[a learned potential, harmonic, at constant volume, on a structure that the potential relaxed and DFT didn't] Li2ZnO2 in Cm: harmonic heat capacity at 298 K by a learned potential = 91.5 J/(mol K)
[a learned potential, harmonic, at constant volume, on a structure that the potential relaxed and DFT didn't] Cr(SO4)F in C2/c: harmonic heat capacity at 298 K by a learned potential = 112.0 J/(mol K)
[a learned potential, harmonic, at constant volume, on a structure that the potential relaxed and DFT didn't] Zn3(PO4)2 in P21/c, element: Zn: harmonic heat capacity at 298 K by a learned potential = 218 J/(mol K); vs measured: Zn3(PO4)2 (phase not stated): heat capacity 234.1 J/(mol K) (298 K)
[a learned potential, harmonic, at constant volume, on a structure that the potential relaxed and DFT didn't] NaLaMgTeO6 in R3: harmonic heat capacity at 298 K by a learned potential = 190 J/(mol K)